Computed values

r²SCAN+U predicts that monoclinic Na2Ni(AsO4)(CO3) (P21/m, monoclinic) has a net magnetic moment μ of 0.08 μB/atom.

r2SCAN gives orthorhombic SrPbCdO4 (Pmc21, orthorhombic) a rigidity modulus of 52 GPa and a Young's modulus E of 136 GPa.

r2SCAN predicts that tetragonal Mg4Au (I4/m, tetragonal) has a shortest Mg–Au bond length of 2.80 Å.

HSE06 predicts that Rb4Cd3Br10 (I4/mmm) has a calculated energy gap of 2.38 eV.

r2SCAN predicts that trigonal Pd4Cu3As2 (P-3m1, trigonal) has a formation enthalpy of -0.17 eV per atom.

r²SCAN+rVV10 gives orthorhombic ordered BaSe0.25S0.75 (Cmmm, orthorhombic) a vib. free energy (50 K) of 22 meV per atom, a vib. free energy (100 K) of 16 meV per atom, a vib. free energy (200 K) of -9 meV per atom, a vib. free energy (298 K) of -46 meV per atom, a vib. free energy (600 K) of -203 meV per atom and a vib. free energy (1000 K) of -470 meV per atom.

HSE06+SOC gives n-type carriers in monoclinic Re4Si7 (Cm, monoclinic) a peak τ-scaled power factor σS²/τ at room temperature of 9.2 ×10¹⁰ W/(m K² s), a peak τ-scaled power factor σS²/τ at 600 K of 23 ×10¹⁰ W/(m K² s) and a peak τ-scaled power factor σS²/τ at 900 K of 37 ×10¹⁰ W/(m K² s).

r2SCAN gives tetragonal LaAuZn2Ge (I4mm, tetragonal) a calculated density of 8.880 g/cm³, a ⟨d_NN⟩ of 2.704 Å, a unit cell dimension a of 4.269 Å, a unit-cell edge length c of 11.07 Å and a mean distance between the lanthanum site and the 16 closest atoms of 3.389 Å.